Simulation summary

HSE06+SOC run on Rb3Au3Sb2 (R-3m) finished: thermoelectric power of the undoped crystal at 900 K = -349 μV K⁻¹
DFT (r2SCAN) run on LaNiGa (P21/c) finished: ε2 at 3 eV excluding the intraband (Drude) term = 15, ε2 at 5 eV excluding the intraband (Drude) term = 7.3
r2SCAN+rVV10 run on α-SnSe (Pnma, no. 62), temperature: 300 K finished: 100 × F_cubic/F_harmonic at classical thermal displacements = 22, percentage contribution of four-phonon processes to the scattering of heat-carrying phonons = 15, wave-like tunneling share of κL in percent = 4
r2SCAN+rVV10 run on GaAlF4 (C2/m) finished: band-gap shift per unit pressure = -22.8 meV/GPa, calculated band gap volume deformation potential = 0.56 eV, inverse volume compressibility = 24.3 GPa